Calculated properties

Task: estimate the r2SCAN result for Y2InGe2 (P4/mbm).
Answer: perceptual lightness L* 77, CIE 1976 a* coordinate 5, CIELAB b* -2 and CIELAB chroma 6